DFT results

## monoclinic ZrSnSSe$_3$ (#8)
PBE+D3(BJ) results
volume of the conventional unit cell (Z = 2): 295.2 Å³

## tetragonal Mg$_2$Sc$_2$Ta (#139)
DFT-r2SCAN results
unit cell volume (10 atoms): 218.9 Å³

## CoNi2Si3Ge3 (Imm2)
DFT-PBE results
volume of the unit cell: 258.4 Å³
number of formula units Z: 2

## rhombohedral MnFe$_3$Co$_3$ (#160)
DFT-PBEsol results
cell volume (hexagonal axes, Z = 3): 217.4 Å³

## rhombohedral PbSi$_6$C$_3$Ge$_4$ (#160)
DFT-r2SCAN results
unit cell volume (hexagonal axes, 42 atoms): 736.6 Å³
volume per atom: 17.54 Å³

## trigonal GeSb$_4$Te$_7$
vdW-DF-cx results
unit-cell volume (12 atoms): 374.9 Å³

## fcc Zr
DFT-PBE results
conventional cell volume (4 atoms): 93.11 Å³

## tetragonal Fr$_2$CrF$_5$ (#123)
r²SCAN+U results
cell volume: 183.1 Å³
number of atoms in the cell: 8

## orthorhombic MgCdTe$_2$ (#31)
OFR2 results
conventional cell volume: 268.3 Å³
number of formula units Z: 2
volume per atom: 33.54 Å³

## trigonal NaGd(SO$_4$)$_2$·H$_2$O (#154)
r²SCAN+rVV10 results
unit cell volume (45 atoms): 515.2 Å³

## rhombohedral KNCO (#160)
DFT-PBEsol results
cell volume V (hexagonal axes): 236.7 Å³
number of formula units Z: 3

## rhombohedral Pb$_3$Mg$_2$Se$_5$ (#166)
DFT-PBEsol results
volume of the unit cell (hexagonal axes): 754.4 Å³
number of atoms in the cell: 30

## rhombohedral Zr$_2$IrCo$_3$ (#166)
PET-OMat-S (machine-learned potential) results
unit cell volume (hexagonal axes, 18 atoms): 262.2 Å³

## rhombohedral AlInO$_3$ (#161)
PBEsol+D3 results
unit-cell volume (hexagonal axes, Z = 6): 304.6 Å³

## Hf3TiSe8 (R-3m)
r²SCAN+D3(BJ) results
volume of the unit cell (hexagonal axes): 897.9 Å³
number of formula units Z: 3
volume per atom: 24.94 Å³

## orthorhombic Y$_6$Ge$_4$SiTe (#63)
DFT-r2SCAN results
volume of the conventional unit cell (Z = 4): 1136 Å³